Simulation summary

r2SCAN meta-GGA predicts that Ca3In4Sn (Cmcm) has an unscreened Drude plasma frequency ħω_p of 2.36 eV, an unscreened plasma energy (minimum over polarisation directions) of 1.91 eV, a lowest plasmon energy ħω_pl of 11.62 eV, a solar absorptance at zero transmittance of 43 %, a VLT (10 nm film) of 16 % and a width of the hyperbolic frequency range of 0.00 eV. r2SCAN meta-GGA gives RbLiCrO4 (P6_3) a shortest Cr–O distance of 1.64 Å, a shortest Li–O distance of 1.93 Å and a shortest Rb–O distance of 2.95 Å. SevenNet-0 (machine-learned potential) predicts that Fe3Ni4Ga (P4/mmm) has an enthalpy of formation of -0.12 eV/atom. r²SCAN+U predicts that FeGeO3 (C2/c) has a stiffness coefficient c11 of 146 GPa, a stiffness coefficient c12 of 73.9 GPa, a stiffness coefficient c13 of 106 GPa, a stiffness coefficient c22 of 138 GPa, a stiffness coefficient c23 of 93.6 GPa and a stiffness coefficient c33 of 192 GPa. r2SCAN meta-GGA predicts that Sr7Ca (Fm-3m) has an average Bader charge of Ca of -1.13 e. HSE06 hybrid DFT gives In3Al2P3As2 (R3m) (at p = 3 GPa) a mean atomic volume of 23.6 A^3/atom. r²SCAN+rVV10 predicts that CdSnP2(100) covered by ZnSnP2(100), coincidence cell 2 has a closest atomic contact across the interface of 2.42 Å. DFT (PBEsol) gives Cu2S3 (Fdd2) a G_VRH of 27.04 GPa, a Young's modulus (Voigt–Reuss–Hill average) of 73.42 GPa, a Hill-averaged Poisson ratio of 0.358, a longitudinal sound velocity vl (polycrystalline) of 5.360 km/s and a vt (polycrystal) of 2.521 km/s. r2SCAN meta-GGA gives Al2PSb (R3m) (+2.25% axial strain in the [0001] direction) a ΔE vs. the undeformed cell of 4.951 meV per atom and a σ_uniaxial (tensile > 0) of 2.844 GPa. r²SCAN+U predicts that V2(PO4)3 (P-1) has a root-mean-square displacement of vanadium atoms along a at 298 K of 0.067 Å, a √⟨u_b²⟩ of V at 298 K of 0.066 Å, an rms displacement of V along c at 298 K of 0.070 Å, a root-mean-square displacement of phosphorus atoms along a at 298 K of 0.067 Å, a √⟨u_b²⟩ of P at 298 K of 0.067 Å and an rms displacement of P along c at 298 K of 0.073 Å. HSE06 hybrid DFT predicts that FeIr5In4 (P4/mmm) has a calculated bandgap of 0.00 eV. r²SCAN with HSE06 band edges gives Tm_Zn in ZnRh2Se4 (Fd-3m) (growth conditions most conducive to defect formation) (remark: further charges may be stable) a formation energy in the +1 charge state with the Fermi level at the valence band maximum of 1.00 eV and a formation energy in the 0 charge state with the Fermi level at the valence band maximum of 2.32 eV.